Q: What does r²SCAN+rVV10 with HSE06 band edges give for a film of NiAl(110) on CaF$_{2}$(111)?
A: The n-type SBH is 3.26 eV.

Q: What does r²SCAN+rVV10 with HSE06 band edges give for ThO$_{2}$(111) with a MgB$_{2}$(0001) overlayer (remark: this method failed a lab check: a barrier's change between two metals on one substrate)?
A: The n-type SBH is 2.12 eV and the p-type SBH is 3.91 eV.

Q: What does r²SCAN+rVV10 with HSE06 band edges give for AlF$_{3}$(10$\bar{1}$4) with a Pt$_{5}$Se$_{4}$(001) overlayer (remark: this method failed a lab check: a barrier's change between two metals on one substrate)?
A: The n-type SBH is 4.41 eV and the p-type SBH is 6.34 eV.

Q: What does r²SCAN with HSE06 band edges give for VGe$_{2}$/Ge(110)?
A: The n-type SBH is 0.680 eV and the p-type SBH is -0.0270 eV.

Q: What does r²SCAN with hybrid band edges give for amorphous Ga2Zn2O5 on 4H-SiC (remark: a learned potential made the glass; this method failed a lab check: barrier for electrons)?
A: The conduction band offset ΔE$_{c}$ (positive if lower in the semiconductor) is -1.129 eV.

Q: What does r²SCAN+rVV10 with HSE06 band edges give for P4/mmm MnPt(110) on P63mc ZnS(10-10) [4H polytype] (remark: this method failed a lab check: a barrier's change between two metals on one substrate)?
A: The n-type SBH is 1.50 eV and the p-type SBH is 1.94 eV.

Task: estimate the r²SCAN+rVV10 with HSE06 band edges result for Fm-3m Cu(100) on Pbcn MgTe2O5(001) (remark: this method failed a lab check: a barrier's change between two metals on one substrate).
Answer: n-type SBH 1.83 eV and p-type SBH 1.45 eV

Q: What does r²SCAN+rVV10 with HSE06 band edges give for the TiN(110)/ML PtSe$_{2}$ contact (remark: the sheet didn't stay whole; this method failed a lab check: a barrier's change between two contacts, against spectra)?
A: The n-type SBH is 0.801 eV and the p-type SBH is 0.940 eV.

Q: What does r²SCAN with HSE06 band edges give for Hf/Ge(111)?
A: The n-type SBH is 0.60 eV and the p-type SBH is 0.05 eV.
Measurements on Hf on Ge find a Schottky barrier for electrons of 0.64 eV (300 K, n-type, highest reported value).

Task: estimate the r²SCAN+rVV10 with HSE06 band edges result for Si$_{2}$N$_{2}$O(100) with a SrPd$_{2}$(111) overlayer (remark: this method failed a lab check: a barrier's change between two metals on one substrate).
Answer: n-type SBH 3.89 eV and p-type SBH 2.76 eV

Task: estimate the r²SCAN+rVV10 with HSE06 band edges result for Sr$_{2}$Nb$_{2}$O$_{7}$(010) with a LaCd(110) overlayer (remark: this method failed a lab check: a barrier's change between two metals on one substrate).
Answer: n-type SBH -0.11 eV and p-type SBH 4.16 eV

Q: What does r²SCAN+rVV10 with HSE06 band edges give for Ca$_{3}$V$_{2}$O$_{8}$(11$\bar{2}$) with a Cu(100) overlayer (remark: this method failed a lab check: a barrier's change between two metals on one substrate)?
A: The n-type SBH is 0.752 eV and the p-type SBH is 4.25 eV.